First-principles data

CaIrGe (No. 62) | r2SCAN | average Bader charge of Ca 1.36 e | average Bader charge of Ir -1.30 e | average Bader charge of Ge -0.06 e
LaNi₄Ga₈ (No. 139) | r2SCAN | average Bader charge of La 1.36 e | average Bader charge of Ni -0.39 e | average Bader charge of Ga 0.03 e
Cu2Mg(PO4)2 (P1) | r2SCAN+U | average Bader charge of Cu 1.31 e | average Bader charge of Mg 1.78 e | average Bader charge of P 3.88 e | average Bader charge of O -1.52 e
C₃HAg₂N₃O₃ (No. 15) | r2SCAN+rVV10 | average Bader charge of Ag 0.62 e | average Bader charge of C 1.95 e | average Bader charge of O -1.25 e | average Bader charge of N -1.31 e | average Bader charge of H 0.55 e
CeOsP₂ (No. 166) | r2SCAN | average Bader charge of Ce 1.58 e | average Bader charge of Os -0.10 e | average Bader charge of P -0.74 e
Zr2Ni (Pnma) | r2SCAN | average Bader charge of Zr 1.11 e | average Bader charge of Ni -2.22 e
Nb₂Ru₃Si₂ (No. 160) | r2SCAN | average Bader charge of Nb 1.37 e | average Bader charge of Ru -0.93 e | average Bader charge of Si 0.03 e
calcium thiogallate (No. 70) | r2SCAN | average Bader charge of Ca 1.59 e | average Bader charge of Ga 1.32 e | average Bader charge of S -1.06 e